rev-vdW-DF2 run on GeSb2Te4 (R3m) finished: cell volume (hexagonal axes, Z = 3) = 655.0 Å³